{"compound": "Cd2ZnS2Se", "space_group": "P3m1", "system": "at 6 GPa", "method": "DFT-PBEsol", "electron effective mass [m_0]": 0.11}
{"compound": "tetragonal Mg2NaCs2H7", "space_group": "No. 139", "method": "r2SCAN+rVV10", "electron effective mass [m_0]": 0.70}